orthorhombic Cu2IrBa6 [Pnnm, no. 58] | r2SCAN meta-GGA | energy above hull (E_hull): 68 meV per atom | cohesive energy Ec: 3.09 eV atom⁻¹ | DOS at the Fermi level: 0.54 per eV per atom | band-structure Sommerfeld coefficient γ_band: 11.52 mJ/(mol K²) | density: 4.61 g/cc | ΔHf (incl. SOC): -0.059 eV atom⁻¹
tetragonal Zn2TiGe [P4/mmm, no. 123] | PBEsol+DMFT | Sommerfeld coefficient: 3.392 mJ/(mol K²)
hexagonal InAuS2 [P63/mmc, no. 194] | r2SCAN meta-GGA | vibrational entropy at 50 K: 27.2 J/(mol K) | vibrational entropy at 100 K: 59.6 J/(mol K) | vibrational entropy at 200 K: 109.6 J/(mol K) | vibrational entropy at 298 K: 144.4 J/(mol K) | vibrational entropy at 600 K: 210.8 J/(mol K) | vibrational entropy at 1000 K: 261.2 J/(mol K)
TaWV2S8 [Pmm2], +0.8% biaxial strain in the (010) plane | PBEsol+DMFT | Sommerfeld coefficient: 31.39 mJ/(mol K²)